Calculations on Hg₇Ag₂P₈I₆ (space group C2/m) with r2SCAN+rVV10 shifted to the HSE06 gap yield a principal index of refraction at λ = 589 nm with vibration direction 14° from c of 2.80, an index of refraction at 26° to the a-axis for a wavelength of 589 nm of 3.52 and a refractive index at 589 nm for light polarized along b of 3.70.

With r2SCAN+rVV10 shifted to the HSE06 gap, we obtain for C₁₀H₈N₂O₂S (space group P-1) an index of refraction at 45° to the a-axis for a wavelength of 589 nm of 1.62, a principal index of refraction at λ = 589 nm with vibration direction 36° from c of 1.92 and an index of refraction at 46° to the a-axis for a wavelength of 589 nm of 2.22.

Calculations on NaB₁₂CP (space group Ima2) with r2SCAN shifted to the HSE06 gap yield a refractive index at 589 nm for light polarized along a of 2.67, a refractive index at 589 nm for light polarized along b of 2.69 and a refractive index along the c axis at 589 nm of 2.68.

Calculations on CaB₂Se₆ (space group Cmce) with r2SCAN+rVV10 shifted to the HSE06 gap yield a refractive index at 589 nm for light polarized along a of 2.89, a refractive index at 589 nm for light polarized along b of 2.55 and a refractive index along the c axis at 589 nm of 2.63.

With r2SCAN+rVV10 shifted to the HSE06 gap, we obtain for C16H15NO3S2 (space group P-1) a refractive index at 589 nm in a direction 45° from the b axis of 1.61, a principal index of refraction at λ = 589 nm with vibration direction 35° from c of 1.85 and an index of refraction at 22° to the a-axis for a wavelength of 589 nm of 2.12.

Calculations on the lead mercury indium iodide PbHgIn₂I₄ (space group C2/m) with r2SCAN+rVV10 shifted to the HSE06 gap yield a principal index of refraction at λ = 589 nm with vibration direction 30° from c of 3.16, an index of refraction at 51° to the a-axis for a wavelength of 589 nm of 3.35 and a refractive index at 589 nm for light polarized along b of 4.05.

With r2SCAN shifted to the HSE06 gap, we obtain for BaTaP₂O₈ (space group C2/m) a principal index of refraction at λ = 589 nm with vibration direction 34° from c of 1.72, an index of refraction at 41° to the a-axis for a wavelength of 589 nm of 1.77 and a refractive index at 589 nm in a direction 11° from the b axis of 1.80.

With r2SCAN shifted to the HSE06 gap, we obtain for MgGeN₂ (space group Cm) a principal index of refraction at λ = 589 nm with vibration direction 26° from c of 2.18, an index of refraction at 17° to the a-axis for a wavelength of 589 nm of 2.21 and a refractive index at 589 nm for light polarized along b of 2.22.

With r2SCAN+rVV10 shifted to the HSE06 gap, we obtain for the strontium silver bromide SrAgBr₆ (space group P-1) a principal index of refraction at λ = 589 nm with vibration direction 35° from c of 1.94, an index of refraction at 35° to the a-axis for a wavelength of 589 nm of 1.91 and a refractive index at 589 nm nearly normal to the ac plane of 2.72.

With r2SCAN+rVV10 shifted to the HSE06 gap, we obtain for C11H8N2S (space group P21) a refractive index at 589 nm for light polarized along b of 1.69, an index of refraction at 9° to the a-axis for a wavelength of 589 nm of 2.04 and a refractive index at 589 nm nearly normal to the ab plane of 2.16.

Calculations on the potassium lithium uranium telluride K₂Li₂UTe₄ (space group C2/m) with r2SCAN+rVV10 shifted to the HSE06 gap yield a refractive index at 589 nm nearly normal to the ab plane of 2.54, an index of refraction at 28° to the a-axis for a wavelength of 589 nm of 2.69 and a refractive index at 589 nm in a direction 28° from the b axis of 2.76.

With r2SCAN+rVV10 shifted to the HSE06 gap, we obtain for Ca3MgBr2Cl6 (space group C2/m) a principal index of refraction at λ = 589 nm with vibration direction 30° from c of 1.72, a refractive index at 589 nm for light polarized along b of 1.74 and an index of refraction at 27° to the a-axis for a wavelength of 589 nm of 1.75.

Calculations on Y₆TeO₁₂ (space group R-3) with r2SCAN shifted to the HSE06 gap yield a n(E ⊥ c) at 589 nm of 1.95 and a refractive index along the c axis at 589 nm of 1.92.

With r2SCAN shifted to the HSE06 gap, we obtain for InAgAs₂O₇ (space group C2/c) a refractive index at 589 nm nearly normal to the ab plane of 1.82, an index of refraction at 8° to the a-axis for a wavelength of 589 nm of 1.85 and a refractive index at 589 nm for light polarized along b of 1.86.

Calculations on Na₆OBr₄ (space group R-3c) with r2SCAN shifted to the HSE06 gap yield a n(E ⊥ c) at 589 nm of 1.69 and a refractive index along the c axis at 589 nm of 1.68.

Calculations on BeNa₂GeS₄ (space group I-4) with r2SCAN shifted to the HSE06 gap yield a n(E ⊥ c) at 589 nm of 2.24 and a refractive index along the c axis at 589 nm of 2.19.